[DFT-PBEsol] Rh2Ga2Sn in P-3m1: lowest optical phonon at the zone centre (negative if imaginary) = 95.67 cm⁻¹
[DFT-r2SCAN] BaCuGa in #187, keeping the BaPdGa lattice: lowest optical phonon at the zone centre (negative if imaginary) = 85.51 cm⁻¹
[MACE-MPA-0 (machine-learned potential)] BaIrPdO6 in #149, under biaxial strain of -2.4% in the (0001) plane, other dimensions fixed: lowest optical phonon at the zone centre (negative if imaginary) = 89.36 cm⁻¹
[DFT (LDA)] chalcopyrite MgSiAs2 in I-42d, -1.5% biaxial strain in the (001) plane: lowest optical phonon at the zone centre (negative if imaginary) = 69.26 cm⁻¹
[DFT-HSE06] Nb2Ru in #123: lowest optical phonon at the zone centre (negative if imaginary) = 80.38 cm⁻¹
[DFT-r2SCAN] BaMg2O3 in #71: lowest optical phonon at the zone centre (negative if imaginary) = 112.0 cm⁻¹, mean lattice thermal conductivity at 300 K = 10.19 W/(m K), mean lattice thermal conductivity at 300 K with a single isotope of each element = 10.41 W/(m K)
[DFT-r2SCAN] UReB3 in #194, +1.2% (0001) biaxial strain: lowest optical phonon at the zone centre (negative if imaginary) = 120.9 cm⁻¹
[DFT-PBEsol] Sc3Pd2Zn in #123: lowest optical phonon at the zone centre (negative if imaginary) = 87.15 cm⁻¹
[HISS] V2GaC in #194: lowest optical phonon at the zone centre (negative if imaginary) = 105.0 cm⁻¹
[DFT (LDA)] 1T-palladium diselenide: lowest optical phonon at the zone centre (negative if imaginary) = 117.8 cm⁻¹
[r²SCAN+D3(BJ)] Bi2N in #166: lowest optical phonon at the zone centre (negative if imaginary) = -169.7 cm⁻¹
[EAM (force field)] Fe2Co2PtNi in P4/mmm: lowest optical phonon at the zone centre (negative if imaginary) = 109.2 cm⁻¹
[DFT-r2SCAN] RuPd4CoSi3 in #38: lowest optical phonon at the zone centre (negative if imaginary) = 72.99 cm⁻¹
[SevenNet-l3i5 (machine-learned potential)] Y3NbO7 in #63: lowest optical phonon at the zone centre (negative if imaginary) = -104.9 cm⁻¹
[DFT-PBEsol] Y2ScInN4 in #123: lowest optical phonon at the zone centre (negative if imaginary) = -167.4 cm⁻¹
[MACE-MPA-0 (machine-learned potential)] LiBaInSb2 in I-4m2: lowest optical phonon at the zone centre (negative if imaginary) = 43.32 cm⁻¹
[DFT-PBEsol] YInSc2Al2N6 in #8, shear strain of +1.5% between the [001] and [010] directions: lowest optical phonon at the zone centre (negative if imaginary) = 131.9 cm⁻¹, mean electronic relative permittivity = 8.560, long-wavelength refractive index (mean over directions) = 2.926
[MACE-MPA-0 (machine-learned potential)] Ti4Ta4SiGe3 in #38, +1.2% (100) biaxial strain: lowest optical phonon at the zone centre (negative if imaginary) = -51.18 cm⁻¹
[DFT-PBEsol] LaCd3Al2 in P6/mmm: lowest optical phonon at the zone centre (negative if imaginary) = 26.78 cm⁻¹
[r²SCAN+rVV10] Hf2ZrS3Te3 in #156: lowest optical phonon at the zone centre (negative if imaginary) = 18.21 cm⁻¹
[MACE-MPA-0 (machine-learned potential)] Hf2MoNi in #123: lowest optical phonon at the zone centre (negative if imaginary) = 71.14 cm⁻¹
[r²SCAN+D3(BJ)-ATM] barium aluminum tantalate in #225, at p = 8 GPa: lowest optical phonon at the zone centre (negative if imaginary) = 151.6 cm⁻¹, mean electronic relative permittivity = 4.344, long-wavelength refractive index (mean over directions) = 2.084, birefringence (extraordinary less ordinary index) = 0.000
[DFT-HSE06] Au2ZnSiS2Te2 in #5: lowest optical phonon at the zone centre (negative if imaginary) = 25.00 cm⁻¹
[DFT-r2SCAN] PTO in #11: lowest optical phonon at the zone centre (negative if imaginary) = 44.91 cm⁻¹, mean electronic relative permittivity = 5.016, long-wavelength refractive index (mean over directions) = 2.240; vs measured: PbTiO3 (P4mm): electronic permittivity 6.25, refractive index 2.668 (ceramic, at 633 nm)
[MACE-MPA-0 (machine-learned potential)] NiAs-type niobium monosulfide in #194, +2% uniaxial deformation along [1-100], cell otherwise fixed: lowest optical phonon at the zone centre (negative if imaginary) = 112.7 cm⁻¹
[DFT-r2SCAN] NaBaLaBr6 in #143: lowest optical phonon at the zone centre (negative if imaginary) = 54.52 cm⁻¹
[DFT-PBEsol] SnPtTe4 in #74: lowest optical phonon at the zone centre (negative if imaginary) = 24.96 cm⁻¹
[DFT (LDA)] CoTe5 in #10, at p = 1 GPa: lowest optical phonon at the zone centre (negative if imaginary) = -59.67 cm⁻¹
[PET-MAD-S 1.6 (machine-learned potential)] InPS2Se2 in P1: lowest optical phonon at the zone centre (negative if imaginary) = 62.33 cm⁻¹
[DFT-PBEsol] GeSnSSe in #166: lowest optical phonon at the zone centre (negative if imaginary) = -59.48 cm⁻¹
[DFT-PBEsol] HfVCN in #187: lowest optical phonon at the zone centre (negative if imaginary) = 99.20 cm⁻¹
[PET-MAD-S 1.6 (machine-learned potential)] CaInSeS in #160, keeping the CaYSeS lattice: lowest optical phonon at the zone centre (negative if imaginary) = 81.95 cm⁻¹